Computed values

Calculations on LiYBr4 [C2/m] with r2SCAN+D3(BJ) yield a cell volume of 351.3 Å³ and a number of formula units Z of 2.
Calculations on Pd$_{2}$S$_{3}$Cl [C2/m, No. 12] with r2SCAN+rVV10 yield a cell volume of 472.8 Å³, a number of atoms in the cell of 24 and a volume per atom of 19.70 Å³.
With PBEsol+D3(BJ), we obtain for Cd$_{3}$MgS$_{4}$ [P$\bar{4}$3m, No. 215] a cell volume of 190.9 Å³ and a number of formula units Z of 1.
Calculations on Lu$_{2}$SiSe [R$\bar{3}$m, No. 166] with MACE-MPA-0 (machine-learned potential) yield a cell volume (hexagonal axes) of 276.4 Å³ and a number of formula units Z of 3.
With mBEEF, we obtain for ordered CdS$_{0.75}$Se$_{0.25}$ [I4/mmm, No. 139] a cell volume of 341.2 Å³ and a number of atoms in the cell of 16.
Calculations on PbCo$_{4}$Fe$_{2}$Si [R$\bar{3}$m, No. 166] with DFT-PBE yield a cell volume (hexagonal axes) of 305.0 Å³ and a number of atoms in the cell of 24.
With DFT (r2SCAN), we obtain for Pt$_{5}$Ti$_{3}$ [Ibam, No. 72] a cell volume of 492.2 Å³ and a number of atoms in the cell of 32.
With DFT (r2SCAN), we obtain for Re$_{2}$Ag$_{6}$O$_{8}$TeS [P2$_{1}$, No. 4] a cell volume (Z = 2) of 691.9 Å³ and a volume per atom of 19.22 Å³.
Calculations on InAgSe [P4/nmm, No. 129] with r2SCAN+rVV10 yield a cell volume (Z = 2) of 146.3 Å³ and a volume per atom of 24.39 Å³.
With PET-OMat-S (machine-learned potential), we obtain for TiCrN$_{2}$ [P4/mmm, No. 123] a cell volume (4 atoms) of 36.96 Å³ and a volume per atom of 9.241 Å³.
With DFT (r2SCAN), we obtain for Sn2ZnBi2 [I4/mmm] a cell volume of 292.4 Å³ and a number of formula units Z of 2.
With PET-OMat-S (machine-learned potential), we obtain for CoCu4Ag4 [I4/mmm] (remark: not the ground state) a cell volume of 260.9 Å³ and a number of formula units Z of 2.